Computed values

- AlPoCl (space group Pnnm): r²SCAN+rVV10 principal EFG component V_zz at the Al site -1.04 ×10²¹ V/m², (V_xx − V_yy)/V_zz at the Al site 0.77, Al NQCC (absolute value) 3.67 MHz, Al NQR frequency ν_NQR (highest line) 1.01 MHz, principal EFG component V_zz at the Po site -26.1 ×10²¹ V/m², (V_xx − V_yy)/V_zz at the Po site 0.12
- V12Pt3Ga (space group Pmmm, #47): r2SCAN principal EFG component V_zz at the Ga site 0.73 ×10²¹ V/m², (V_xx − V_yy)/V_zz at the Ga site 0.37, Ga NQCC (absolute value) 3.00 MHz, Ga NQR frequency ν_NQR (highest line) 1.53 MHz
- Pd4Ag3Zn (space group I4/mmm): r2SCAN principal EFG component V_zz at the Pd site -1.98 ×10²¹ V/m², (V_xx − V_yy)/V_zz at the Pd site 0.84, Pd NQCC (absolute value) 31.6 MHz, Pd NQR frequency ν_NQR (highest line) 8.58 MHz, principal EFG component V_zz at the Zn site 0.29 ×10²¹ V/m², (V_xx − V_yy)/V_zz at the Zn site 0.00
- LaIr2Sn4 (space group Pnma, #62): r2SCAN principal EFG component V_zz at the La site 7.32 ×10²¹ V/m², (V_xx − V_yy)/V_zz at the La site 0.29, La NQCC (absolute value) 36.5 MHz, La NQR frequency ν_NQR (highest line) 7.75 MHz
- SrBi(CO3)2 (space group C2/c, #15): r2SCAN principal EFG component V_zz at the Sr site 4.18 ×10²¹ V/m², (V_xx − V_yy)/V_zz at the Sr site 0.59, Sr NQCC (absolute value) 30.8 MHz, Sr NQR frequency ν_NQR (highest line) 4.99 MHz, principal EFG component V_zz at the Bi site -144 ×10²¹ V/m², (V_xx − V_yy)/V_zz at the Bi site 0.05
- BaPdIn2Ge (space group I4mm, #107): r2SCAN principal EFG component V_zz at the Ge site -1.58 ×10²¹ V/m², (V_xx − V_yy)/V_zz at the Ge site 0.00, Ge NQCC (absolute value) 7.47 MHz, Ge NQR frequency ν_NQR (highest line) 1.25 MHz
- SrRh2P2 (space group I4/mmm, #139): r2SCAN principal EFG component V_zz at the P site -2.26 ×10²¹ V/m², (V_xx − V_yy)/V_zz at the P site 0.00
- AgZn2Al6 (space group C2/c): r2SCAN principal EFG component V_zz at the Ag site 3.81 ×10²¹ V/m², (V_xx − V_yy)/V_zz at the Ag site 0.45, principal EFG component V_zz at the Zn site 1.53 ×10²¹ V/m², (V_xx − V_yy)/V_zz at the Zn site 0.37, Zn NQCC (absolute value) 4.52 MHz, Zn NQR frequency ν_NQR (highest line) 1.32 MHz
- ordered Ba0.5Sr0.5SeO3 (space group R-3, #148): r2SCAN principal EFG component V_zz at the Ba site 2.68 ×10²¹ V/m², (V_xx − V_yy)/V_zz at the Ba site 0.00, Ba NQCC (absolute value) 15.3 MHz, Ba NQR frequency ν_NQR (highest line) 7.65 MHz, principal EFG component V_zz at the Sr site -0.48 ×10²¹ V/m², (V_xx − V_yy)/V_zz at the Sr site 0.00
- KCu2TcBr8 (space group P-1, #2): r²SCAN+U+rVV10 principal EFG component V_zz at the K site -1.83 ×10²¹ V/m², (V_xx − V_yy)/V_zz at the K site 0.10, K NQCC (absolute value) 2.67 MHz, K NQR frequency ν_NQR (highest line) 1.34 MHz, principal EFG component V_zz at the Cu site -5.56 ×10²¹ V/m², (V_xx − V_yy)/V_zz at the Cu site 0.77
- C11H13FN2O5 (space group P-1, #2): r²SCAN+rVV10 principal EFG component V_zz at the F site 28.7 ×10²¹ V/m², (V_xx − V_yy)/V_zz at the F site 0.04
- La2PdAgAs2O2 (space group P-4m2, #115): r2SCAN principal EFG component V_zz at the As site -5.63 ×10²¹ V/m², (V_xx − V_yy)/V_zz at the As site 0.29, As NQCC (absolute value) 42.3 MHz, As NQR frequency ν_NQR (highest line) 21.5 MHz
- FrKHfO3 (space group Cmcm): r2SCAN principal EFG component V_zz at the Fr site 27.6 ×10²¹ V/m², (V_xx − V_yy)/V_zz at the Fr site 0.45, principal EFG component V_zz at the K site -2.18 ×10²¹ V/m², (V_xx − V_yy)/V_zz at the K site 0.44, K NQCC (absolute value) 3.18 MHz, K NQR frequency ν_NQR (highest line) 1.64 MHz
- SiP2O7 (silicon diphosphate) (space group P63/m, #176): r2SCAN principal EFG component V_zz at the Si site 0.175 ×10²¹ V/m², (V_xx − V_yy)/V_zz at the Si site 0.00, principal EFG component V_zz at the P site 4.39 ×10²¹ V/m², (V_xx − V_yy)/V_zz at the P site 0.00
- FeCo5Ni12 (space group Cmmm): r2SCAN principal EFG component V_zz at the Fe site 0.97 ×10²¹ V/m², (V_xx − V_yy)/V_zz at the Fe site 0.31
- AgCoTeO6 (space group Cc, #9): r²SCAN+U principal EFG component V_zz at the Ag site -12.3 ×10²¹ V/m², (V_xx − V_yy)/V_zz at the Ag site 0.18, principal EFG component V_zz at the Co site -14.9 ×10²¹ V/m², (V_xx − V_yy)/V_zz at the Co site 0.06, Co NQCC (absolute value) 151 MHz, Co NQR frequency ν_NQR (highest line) 32.4 MHz
- NbNi12Sb3 (space group P4/mmm, #123): r2SCAN principal EFG component V_zz at the Nb site 2.75 ×10²¹ V/m², (V_xx − V_yy)/V_zz at the Nb site 0.00, Nb NQCC (absolute value) 21.2 MHz, Nb NQR frequency ν_NQR (highest line) 3.54 MHz
- MoFe11C4 (space group P1, #1): r2SCAN principal EFG component V_zz at the Mo site 8.05 ×10²¹ V/m², (V_xx − V_yy)/V_zz at the Mo site 0.40, Mo NQCC (absolute value) 4.28 MHz, Mo NQR frequency ν_NQR (highest line) 1.25 MHz
- Y3Ru4Ge13 (space group Pm-3n): r2SCAN principal EFG component V_zz at the Y site 8.61 ×10²¹ V/m², (V_xx − V_yy)/V_zz at the Y site 0.00, principal EFG component V_zz at the Ru site 2.67 ×10²¹ V/m², (V_xx − V_yy)/V_zz at the Ru site 0.00, Ru NQCC (absolute value) 29.7 MHz, Ru NQR frequency ν_NQR (highest line) 8.90 MHz
- MnFe3Si4 (space group R3, #146): r2SCAN principal EFG component V_zz at the Mn site -0.79 ×10²¹ V/m², (V_xx − V_yy)/V_zz at the Mn site 0.00, Mn NQCC (absolute value) 6.31 MHz, Mn NQR frequency ν_NQR (highest line) 1.89 MHz, principal EFG component V_zz at the Fe site -1.64 ×10²¹ V/m², (V_xx − V_yy)/V_zz at the Fe site 0.24
- Sr4SnSe5 (space group I4, #79): r²SCAN+rVV10 principal EFG component V_zz at the Sr site -0.56 ×10²¹ V/m², (V_xx − V_yy)/V_zz at the Sr site 0.78, Sr NQCC (absolute value) 4.09 MHz, Sr NQR frequency ν_NQR (highest line) 0.647 MHz, principal EFG component V_zz at the Sn site -11.7 ×10²¹ V/m², (V_xx − V_yy)/V_zz at the Sn site 0.00
- Ag2NbVS4 (space group P-6m2, #187): r2SCAN principal EFG component V_zz at the Ag site -18.8 ×10²¹ V/m², (V_xx − V_yy)/V_zz at the Ag site 0.00, principal EFG component V_zz at the Nb site -4.76 ×10²¹ V/m², (V_xx − V_yy)/V_zz at the Nb site 0.09, Nb NQCC (absolute value) 36.8 MHz, Nb NQR frequency ν_NQR (highest line) 6.13 MHz
- Cu2O(SeO4) (space group C2/c, #15): r²SCAN+U principal EFG component V_zz at the Se site -6.56 ×10²¹ V/m², (V_xx − V_yy)/V_zz at the Se site 0.94
- LiAg2IBr2 (space group Cmc21, #36): r²SCAN+rVV10 principal EFG component V_zz at the Li site -0.055 ×10²¹ V/m², (V_xx − V_yy)/V_zz at the Li site 0.63, Li NQCC (absolute value) 0.053 MHz, Li NQR frequency ν_NQR (highest line) 0.028 MHz, principal EFG component V_zz at the Ag site -1.95 ×10²¹ V/m², (V_xx − V_yy)/V_zz at the Ag site 0.21